Simulation summary

We ran r2SCAN on Zr3HfN (Pm-3m) and found that its resistivity temperature coefficient α at 300 K is 0.37 % per K, its volume resistivity at 77 K is 4.8 μΩ·cm, its electrical resistivity ρ at 300 K of a 8 nm wire oriented along the most favourable of the three axes is 41 μΩ·cm, its current-weighted carrier mean free path ℓ (300 K) is 3.9 nm, its τ_Drude (300 K) is 8.6 fs and its electronic thermal conductivity κe at 300 K estimated using the Wiedemann-Franz law is 24 W/(m·K).
We ran r2SCAN+rVV10 on RbHoO2(10-14)/LaNbO4(22-1) and found that its work of separation is 1.22 J/m², its shortest interatomic distance across the interface is 2.32 Å and its interface dipole is -2.41 eV.